{"compound": "tetragonal ZnPdSrGe2", "space_group": "No. 119", "method": "PET-OMat-S (machine-learned potential)", "unit-cell volume [Å³]": 203.5, "number of formula units Z": 2}
{"compound": "tetragonal Rh8Ti", "space_group": "No. 139", "method": "r²SCAN", "conventional cell volume [Å³]": 250.3, "number of formula units Z": 2, "volume per atom [Å³]": 13.91}